First-principles data

compound  symmetry  functional  ΔHf [eV per atom]  measured
magnesium oxide (MgO)  -  r2SCAN0  -3.02  formation enthalpy -601.2 kJ/mol (periclase, 298 K)
Cs2Pb2AsP  R3m  DFT-HSE06  -0.34  -
tetragonal HfTiLi  P4/nmm, tetragonal  optB88-vdW  0.16  -
hexagonal Ti₅Sb₃S  P6₃/mcm, hexagonal  DFT-r2SCAN  -0.79  -